Computed values

monoclinic LiTlCe₂Br₈ [P2/m] | hybrid DFT (HSE06) | calculated minimum direct band gap: 3.86 eV
tetragonal ZnGeP₂ [P4̄m2] | DFT (r2SCAN) | Fröhlich α (electrons): 0.085 | electron-polaron binding energy Eb: 3.9 meV | polaron effective mass m*p (electron): 0.18 mₑ | hole–LO-phonon Fröhlich coupling αh: 0.118 | polaron binding energy Ep (holes): 5.4 meV | polaron-renormalized hole effective mass: 0.33 mₑ
cubic AuTi₄S₈ [F4̄3m] | DFT (r2SCAN) | ΔEf: -1.33 eV atom⁻¹
CaCuP2O7 [P21/c], (100) surface, ending in Ca over O | DFT (r2SCAN) | outward shift δz of outer Ca atoms with respect to mid-slab: -0.38 angstrom
tetragonal Ga₂AlSb₃ [I4̄m2], uniaxially strained by +2.4% along [100] | hybrid DFT (HSE06) | calculated E_gap: 0.89 eV
tetragonal Sr₂Au₄ZnGe₃ [P4̄m2] | DFT (r2SCAN) | first-neighbor distance r(Au–Ge): 2.55 angstrom | first-neighbor distance r(Au–Zn): 2.61 angstrom | first-neighbor distance r(Sr–Ge): 3.40 angstrom
triclinic MnTiV₂O₆ [P1] | r2SCAN+U | μ_Mn: 4.07 Bohr magnetons
orthorhombic La₃BiO₇ [Cmcm], positive charge carriers (holes) | HSE06 with spin–orbit coupling | thermopower at 900 K for a doping level of 1e+18 cm⁻³: 774 uV/K | thermopower at 900 K for a doping level of 1e+19 cm⁻³: 576 uV/K | thermopower at 900 K for a doping level of 1e+20 cm⁻³: 378 uV/K | thermopower at 900 K for a doping level of 1e+21 cm⁻³: 185 uV/K
rhombohedral Mg₂AsI [R3m] | hybrid DFT (HSE06) (remark: doubtful: it includes the strain energy of another functional's geometry) | ΔEf: -0.81 eV atom⁻¹
orthorhombic CaMg₁₄NiO₁₆ [Pmmm] | r2SCAN+U shifted to the HSE06 gap | photon energy at which the direct absorption coefficient reaches 1 μm⁻¹: 5.39 eV | calculated energy difference ΔE (absorption onset minus band gap): 0.00 eV | direct absorption coefficient at 589 nm: 0.00 per μm | photovoltaic efficiency limit of a 0.5 μm film from direct optical transitions: 0.0 %
a-Sn–Zn–Al–O (28.2 at.% Sn, 4.2 at.% Zn, 2.8 at.% Al and 64.8 at.% O) | r2SCAN+rVV10 (remark: a learned potential made the glass) | density: 6.361 g cm⁻³ | Young modulus: 135 GPa | ⟨CN_cation⟩: 5.63 | average nearest-neighbor bond length: 2.047 angstrom | energy of formation ΔEf: -1.83 eV atom⁻¹
hexagonal Ti₂Ta₅V₂Ge₃C₆ [P6₃/mmc] | DFT (r2SCAN) (remark: the magnetic order is undecided) | magnetic moment: 0.05 μB per atom
tetragonal MgCdZn₂S₄ [P4̄2m], biaxially strained by -1% in the (001) plane | DFT (r2SCAN) | min. optical phonon freq. at Γ (imag. as negative): 69.91 cm-1
rhombohedral Y₃GaO₆ [R3] | DFT (r2SCAN) (remark: doubtful) | hole effective mass mh* harmonically averaged over directions: 2.750 mₑ
cubic Ca₃Cr₂Ti₃O₁₂ [Ia3̄d] | r2SCAN+U shifted to the HSE06 gap | refractive index extrapolated to infinite wavelength: 1.99 | optical dielectric constant: 3.95 | index of refraction at 589 nm: 2.03 | constringence: 34 | photon energy at which the direct absorption coefficient reaches 1 μm⁻¹: 4.76 eV | calculated energy difference ΔE (absorption onset minus band gap): 0.23 eV
tetragonal ScIr₂Zn [P4/mmm] | DFT (r2SCAN) | modulus of rigidity: 92.4 GPa | Young modulus: 240 GPa | Poisson ratio: 0.30 | density: 13.7 g cm⁻³ | hydrostatic bulk modulus: 201 GPa | AU: 0.17